Simulation summary

According to r²SCAN, orthorhombic KAgCO₃ (Ibca) (T = 300 K) has a lattice thermal conductivity along the b axis of 1.5 W/m·K and a LTC along the c-axis of 1.5 W/m·K.
At the r²SCAN level, tetragonal CuGa₂AsSe₂ (I-4m2) (T = 300 K) shows a phonon thermal conductivity of 9.6 W/m·K, a lattice thermal conductivity κ_pure of isotopically pure material of 9.7 W/m·K, a polycrystalline lattice thermal conductivity (100 nm grain size) of 4.4 W/m·K, a lattice thermal diffusivity of 5.4 mm²/s, a CV per unit volume of 1.76 MJ/(m³ K) and a specific-heat-weighted anharmonic phonon linewidth in percent of frequency of 1.5.